First-principles data

* BaN2 in C2/c: HSEsol wavenumber of the lowest-lying optical phonon at the Brillouin zone centre (negative if imaginary) 87.88 cm^-1
* AuSb2 in Pa-3, #205: DFT (r2SCAN) average linear coefficient of thermal expansion (CTE) at 1000 K 11.2 ×10⁻⁶ K⁻¹, average linear coefficient of thermal expansion (CTE) at 1300 K 11.3 ×10⁻⁶ K⁻¹
* Tl2ZrBr5F in I4mm, #107: hybrid DFT (HSE06) calculated E_g 3.38 eV
* KNdS2 in R-3m, #166: r2SCAN+rVV10 d_NN(Nd–S) 2.86 Å, d_NN(K–S) 3.20 Å
* Sr2NiZn6 in P-3m1: DFT (r2SCAN) absorptive part of the interband relative permittivity at 0.5 eV 106, absorptive part of the interband relative permittivity at 0.75 eV 61, absorptive part of the interband relative permittivity at 1 eV 41, absorptive part of the interband relative permittivity at 1.25 eV 30, absorptive part of the interband relative permittivity at 1.5 eV 24, absorptive part of the interband relative permittivity at 2 eV 15
* heidornite (Na2Ca3B5O8(SO4)2(OH)2Cl), Mg substituting for Na: r2SCAN with HSE06 band edges donor level (+1/0) above E_v 6.42 eV, donor level (+1/0) below E_c 1.09 eV, acceptor level (0/-1) above E_v 6.77 eV, acceptor level (0/-1) below E_c 0.74 eV
* beta-Sr2SiO4 in P21/c, Ba substituting for Sr (8-fold site), 1 in 8: TM (remark: doubtful: it includes the strain energy of another functional's geometry) substitution energy 0.41 eV
* BaPdP2 in Cmcm: DFT (PBEsol) cell volume per atom 20.3 A^3/atom
* Sc2As in P4/nmm: DFT (r2SCAN) saturation magnetisation μ_0M_s 0.064 T, electron spin polarisation at ε_F 13 %
* C11H15N3O3 in P21, #4: r2SCAN+rVV10 average atomic basin volume of carbon from Bader analysis 9.1 Å³, average atomic basin volume of hydrogen from Bader analysis 6.1 Å³, average atomic basin volume of oxygen from Bader analysis 16.6 Å³, average atomic basin volume of nitrogen from Bader analysis 10.0 Å³
* Y2ScZrO in P4/mmm, #123: DFT (r2SCAN) Drude plasma energy ħΩ_p 2.35 eV, Fermi-surface rms average of v_F 2.67 ×10⁵ m/s, ρ_0 × λ 25.0 ×10⁻¹⁶ Ω m², lowest plasma frequency ω_p 1.97 eV, plasma frequency along the direction where it is highest 2.52 eV, best-axis ρλ 22.6 ×10⁻¹⁶ Ω m²
* CrMn2B4 in Immm, #71: DFT (r2SCAN) absorptive part of the interband relative permittivity at 3 eV 14, absorptive part of the interband relative permittivity at 5 eV 9.0